Simulation summary

G₀W₀@r2SCAN gives orthorhombic In1 Sc1 Sn1 (space group Cmcm) a lifetime of electrons at 2 eV by G0W0 of 6.2 fs, an inelastic mean free path of electrons at 2 eV by G0W0 of 1.7 nm, an inelastic mean free path of electrons at 5 eV by G0W0 of 0.7 nm, a lifetime of holes at 2 eV by G0W0 of 6.5 fs and an inelastic mean free path of holes at 2 eV by G0W0 of 4.4 nm.

G₀W₀@r2SCAN gives beta-brass (CuZn) a lifetime of electrons at 2 eV by G0W0 of 20.6 fs, an inelastic mean free path of electrons at 2 eV by G0W0 of 26.1 nm, an inelastic mean free path of electrons at 5 eV by G0W0 of 6.6 nm, a lifetime of holes at 2 eV by G0W0 of 14.1 fs and an inelastic mean free path of holes at 2 eV by G0W0 of 9.8 nm.

G₀W₀@r2SCAN predicts that trigonal Cl1 Hf4 S7 (space group P3m1) (start: r²SCAN) has a lifetime of electrons at 2 eV by G0W0 of 1.5 fs, an inelastic mean free path of electrons at 2 eV by G0W0 of 0.5 nm and an inelastic mean free path of electrons at 5 eV by G0W0 of 0.5 nm.

G₀W₀@r2SCAN gives rhombohedral Bi2 Sb1 Te4 (space group R-3m) (start: r²SCAN) a lifetime of electrons at 2 eV by G0W0 of 5.3 fs, an inelastic mean free path of electrons at 2 eV by G0W0 of 3.3 nm, a lifetime of holes at 2 eV by G0W0 of 12.5 fs, an inelastic mean free path of holes at 2 eV by G0W0 of 7.9 nm and an inelastic mean free path of electrons at 5 eV by G0W0 of 2.4 nm.

G₀W₀@r2SCAN gives ZrRh2Au (space group P4/mmm) a lifetime of electrons at 2 eV by G0W0 of 13.3 fs, an inelastic mean free path of electrons at 2 eV by G0W0 of 3.0 nm, an inelastic mean free path of electrons at 5 eV by G0W0 of 1.4 nm, a lifetime of holes at 2 eV by G0W0 of 4.5 fs and an inelastic mean free path of holes at 2 eV by G0W0 of 1.3 nm.

G₀W₀@r2SCAN gives orthorhombic Mg1 Ni2 Y6 (space group Immm) a lifetime of electrons at 2 eV by G0W0 of 3.3 fs, an inelastic mean free path of electrons at 2 eV by G0W0 of 0.5 nm, an inelastic mean free path of electrons at 5 eV by G0W0 of 0.2 nm, a lifetime of holes at 2 eV by G0W0 of 4.2 fs and an inelastic mean free path of holes at 2 eV by G0W0 of 0.3 nm.